Q: What does HSE06 give for InNbP2O8 (C2/m)?
A: The cell volume V is 393.3 Å³ and the number of formula units Z is 2.